Simulation summary

AlRuO4 (I41md) by DFT-r2SCAN -> volume of the conventional unit cell 234.7 Å³, number of formula units Z 4
ZnCdTe₂ (P4̄m2, no. 115) by DFT-PBEsol -> unit cell volume 123.9 Å³, number of formula units Z 1, volume per atom 30.97 Å³
Y₃In₅N₈ (Cmm2, no. 35) by DFT (LDA) -> volume of the conventional unit cell 413.3 Å³, number of atoms in the cell 32
Co5Cu (P-62m) by DFT-PBEsol -> unit-cell volume 62.99 Å³, number of atoms in the cell 6
Hg₂CdTe₂S (Imm2, no. 44) by r²SCAN+rVV10 -> volume of the conventional unit cell 376.2 Å³, number of formula units Z 2, volume per atom 31.35 Å³
pyrochlore cadmium pyrotantalate by DFT-HSE06 -> volume of the unit cell 1123 Å³, number of formula units Z 8
Ti₆NiAs₂ (P6̄2m, no. 189) by DFT-HSE06 -> unit cell volume (Z = 1) 137.9 Å³
Al2SiO4(OH)2 (Pnma) by r²SCAN+D4 -> cell volume V (44 atoms) 353.8 Å³
Mg₂Cu₃Si (R3̄m, no. 166) by MACE-MPA-0 (machine-learned potential) -> unit cell volume (hexagonal axes) 260.2 Å³, number of formula units Z 3, volume per atom 14.45 Å³
Al₄InN₅ (Immm, no. 71) by DFT-PBEsol -> cell volume V 184.6 Å³, number of formula units Z 2, volume per atom 9.228 Å³
Sr₂ZrTiO₆ (P4/mmm, no. 123) by DFT-PBEsol -> volume of the conventional unit cell 130.3 Å³, number of atoms in the cell 10
MgSnO3 (C2/m) by MACE-MPA-0 (machine-learned potential) -> volume of the unit cell 260.9 Å³, number of atoms in the cell 20, volume per atom 13.04 Å³